Simulation summary

r²SCAN predicts that BaCuGa3 (I4mm) has a density of states within about 0.2 eV of the Fermi level of 0.389 states/eV per atom.
r²SCAN predicts that FeCoSi (P-62m) has a calculated band gap of 0.00 eV.
r²SCAN gives ordered Ga0.75Al0.25P0.25As0.75 (Pmm2) (ε_biax = +1.5% in the (001) plane) a calculated band gap of 1.37 eV.
r²SCAN with HSE06 band edges predicts that Ga_{Ge} in Ga2GeO5 (Cmcm) has a unpaired electrons (charge +2) of 1, a unpaired electrons (charge +1) of 0.00, a unpaired electrons (charge 0) of 1 and a unpaired electrons (charge -1) of 0.00.
r²SCAN+rVV10 with HSE06 band edges predicts that a Pm-3m KZnF3(100)/Pm-3m SrZrO3(100) junction has a valence offset (film less substrate) of -2.12 eV and a conduction offset (film less substrate) of -0.589 eV.
r²SCAN predicts that CaTe2O5 (Pbcn) has a formation energy of -1.73 eV per atom.
PBE+D3, Reuss's bound, as under hydrostatic pressure gives alpha-trimanganese tetraoxide (remark: D3 may have made this false) a bulk modulus of 123 GPa. Measurements on it find a bulk modulus of 137.4 GPa.
r²SCAN predicts that zinc gallate spinel has a formation energy of -2.01 eV per atom.
EAM (force field) gives Mg5Co (P4/mmm) (remark: doubtful: it relaxed to a cell whose proportions differ from the given one's by over 8%) a shear modulus (Hill average) of 18.29 GPa, a Young's modulus (Hill average) of 48.09 GPa, an elastic constant C11 of 72.68 GPa, an elastic constant C12 of 18.39 GPa, an elastic constant C13 of 38.40 GPa and an elastic constant C33 of 53.65 GPa.
r²SCAN predicts that ordered Ba0.5Sr0.5CuAs2 (Amm2) has a formation energy of -0.72 eV per atom.
r²SCAN predicts that a (3 1 1)-oriented surface of CuInP4 (F222) has a surface energy of 0.62 J/m².
AM05 gives Ti3Zr3VBi2 (P-62m) a density of states within about 0.2 eV of the Fermi level of 0.969 states/eV per atom.
r²SCAN+rVV10 gives PbF4 (I4/mmm) an energy above hull of 33 meV/atom, a cohesive energy of 3.40 eV/atom, a density of 6.66 g/cm³ and a formation energy with spin-orbit coupling of -2.015 eV/atom. When it is measured, the cohesive energy is 3.02 eV per atom (heats of formation), the density is 6.7 g/cm³ (tetragonal, 298 K) and the formation enthalpy is -930 kJ/mol (298 K).
r²SCAN predicts that Ta2CoNi3 (R-3m) has a density of states within about 0.2 eV of the Fermi level of 1.160 states/eV per atom.
r²SCAN gives Mo3Rh2Ir3 (Immm) a resistivity times mean free path along worst axis of 12.6 ×10⁻¹⁶ Ω m².
r²SCAN predicts that KRhF4 (P21/c) has an electron density of states mass of 6.2 m_e, an effective density of conduction states at 300 K of 3.9e+20 per cm³, a distance to the next conduction band of 0.87 eV, a hole mass of 7.4 m_e, a hole density of states mass of 18 m_e and an effective density of valence states at 300 K of 1.9e+21 per cm³.